Bi2Sb4SeTe8 [C2/m], sheet, 2 layers by HSEsol → CBM depth below vacuum 4.4 eV